Calculations on a (0 0 1)-oriented Cs3In2Bi2 surface (space group Immm) with RPBE (remark: relaxed again to a volume 15% larger than its try's) yield a RPBE ΔE_ads(*H) of 0.03 eV, an E_ads of OH (RPBE) of 0.19 eV and an energy of adsorption of H minus that of OH using the Hammer–Hansen–Nørskov revised PBE (RPBE) functional of -0.16 eV.
Calculations on a (2-1-11)-oriented Ti6ON2 surface (space group P-31m) with RPBE yield a RPBE ΔE_ads(*H) of -1.25 eV.
Calculations on a (0 1 0)-oriented Mg2PN3 surface (space group Cc) with RPBE yield a RPBE ΔE_ads(*H) of -0.22 eV.
With RPBE, we obtain for a (10-11)-oriented Chevrel-phase Mo3Te4 surface a RPBE ΔE_ads(*H) of 0.23 eV.
Calculations on a (1 0 0)-oriented Nb2Te3 surface (space group C2/m) with RPBE yield a RPBE ΔE_ads(*H) of 0.44 eV, a RPBE ΔE_ads(*N) of 0.97 eV and a RPBE adsorption energy difference E_ads(H) − E_ads(N) of -0.533 eV.
With RPBE, we obtain for a (1 1 1)-oriented FeB surface (space group Cmcm) a RPBE ΔE_ads(*H) of -0.22 eV, an E_ads of OH (RPBE) of -0.37 eV and an energy of adsorption of H minus that of OH using the Hammer–Hansen–Nørskov revised PBE (RPBE) functional of 0.15 eV.
Calculations on TiSi2 (space group I4_1/amd) with RPBE yield a RPBE ΔE_ads(*H) of -0.15 eV.
Calculations on a (0 1 0)-oriented Ni6GaGe2Sb surface (space group Pmc2_1) (slab: large) with RPBE yield a RPBE ΔE_ads(*H) of -0.40 eV, a RPBE ΔE_ads(*Cl) of -0.59 eV and a RPBE adsorption energy difference E_ads(H) − E_ads(Cl) of 0.18 eV.
Calculations on a (1 1 3)-oriented CrNi9Ge2 surface (space group P4/mmm) with RPBE yield a RPBE ΔE_ads(*H) of -0.70 eV, a RPBE ΔE_ads(*S) of -2.076 eV and a RPBE adsorption energy difference E_ads(H) − E_ads(S) of 1.37 eV.
Calculations on a (1 0 0)-oriented ordered InAs0.75P0.25 surface (space group P-43m) with RPBE (remark: relaxed again to a volume 8% larger than its try's) yield a RPBE ΔE_ads(*H) of 0.33 eV.
With RPBE, we obtain for a (1 1 4)-oriented Pt3CuZn4 surface (space group I4/mmm) a RPBE ΔE_ads(*H) of -0.29 eV, a RPBE ΔE_ads(*S) of -0.92 eV and a RPBE adsorption energy difference E_ads(H) − E_ads(S) of 0.64 eV.